First-principles data

When YFeAl11 [C2/m] is calculated with r2SCAN, the E_above_hull is 59 meV atom⁻¹, the cohesive energy (E_coh) is 3.88 eV atom⁻¹, the DOS(E_F) is 0.39 per eV per atom, the γ_band is 12.0 mJ/(mol K²) and the ρ is 3.44 g/cm3.
When Ti3Ni4In [P4/mmm] is calculated with r2SCAN, the E_above_hull is 94 meV atom⁻¹, the cohesive energy (E_coh) is 4.73 eV atom⁻¹, the DOS(E_F) is 0.94 per eV per atom, the γ_band is 17.68 mJ/(mol K²) and the ρ is 7.43 g/cm3.